First-principles data

r2SCAN with spin–orbit coupling run on CaAu2Br8 (space group I422, No. 97) finished: spin splitting of the valence band = 8 meV, spin-splitting parameter α of the valence band = 0.10 eV Å, SOC-induced conduction-band spin splitting = 0.00 meV
r2SCAN with spin–orbit coupling run on NaAlOSe (space group Pmc2_1, No. 26) finished: spin splitting of the valence band = 8 meV, SOC-induced conduction-band spin splitting = 0.00 meV
r2SCAN with spin–orbit coupling run on Ca3GaN3 (space group Cmcm, No. 63) finished: spin splitting of the valence band = 0.00 meV, spin-splitting parameter α of the valence band = 0.00 eV Å, SOC-induced conduction-band spin splitting = 0.00 meV, linear spin-splitting coefficient of the conduction band = 0.00 eV Å
r2SCAN with spin–orbit coupling run on Ti2NiPdSn2 (space group Pm) finished: spin splitting of the valence band = 0.00 meV, SOC-induced conduction-band spin splitting = 0.00 meV, linear spin-splitting coefficient of the conduction band = 0.09 eV Å
r2SCAN with spin–orbit coupling run on CsRbMoO4 (space group P21/m) finished: spin splitting of the valence band = 0.00 meV, spin-splitting parameter α of the valence band = 0.00 eV Å, SOC-induced conduction-band spin splitting = 0.00 meV, linear spin-splitting coefficient of the conduction band = 0.00 eV Å
r2SCAN with spin–orbit coupling run on CsIn(CO3)2 (space group R-3, No. 148) finished: spin splitting of the valence band = 0.00 meV, spin-splitting parameter α of the valence band = 0.00 eV Å, SOC-induced conduction-band spin splitting = 0.00 meV, linear spin-splitting coefficient of the conduction band = 0.00 eV Å
r2SCAN with spin–orbit coupling run on Ba2(CN2)F2 (space group P-3m1, No. 164) finished: spin splitting of the valence band = 0.00 meV, spin-splitting parameter α of the valence band = 0.00 eV Å, SOC-induced conduction-band spin splitting = 0.00 meV, linear spin-splitting coefficient of the conduction band = 0.00 eV Å
r2SCAN with spin–orbit coupling run on CeMgTeO6 (space group P-31c, No. 163) finished: spin splitting of the valence band = 0.00 meV, spin-splitting parameter α of the valence band = 0.00 eV Å, SOC-induced conduction-band spin splitting = 0.00 meV, linear spin-splitting coefficient of the conduction band = 0.00 eV Å